a (0 1 0)-oriented orthorhombic NiCuAl surface in Cmcm, orthorhombic (film 17.6 angstroms in thickness) was studied in DFT-HSE06, where its work function equals 4.7 eV. Within DFT-r2SCAN, orthorhombic Ti3Sn is found to have a net magnetic moment of 0.0 μB per atom.